{"compound": "CoNi₂Ga₃", "space_group": "P4/mmm, #123", "method": "DFT (PBEsol)", "volume [Å³ per atom]": 11.7}
{"compound": "C₇H₁₁NO₄", "space_group": "P2₁, #4", "method": "r²SCAN+rVV10", "elastic constant C11 [GPa]": 22.6, "elastic constant C12 [GPa]": 13.3, "elastic constant C13 [GPa]": 15.2, "elastic constant C22 [GPa]": 54.6, "elastic constant C23 [GPa]": 12.3, "elastic constant C33 [GPa]": 35.5}
{"compound": "C₂H₁₀N₂OTe₃W", "space_group": "P2₁/c, #14", "method": "GW (G₀W₀@r²SCAN)", "computed bandgap [eV]": 2.68}
{"compound": "ordered InP₀.₄As₀.₂Sb₀.₄", "space_group": "R3m, #160", "method": "DFT (r2SCAN)", "lowest optical-branch frequency at the BZ center (negative for an imaginary mode) [cm⁻¹]": 27.62}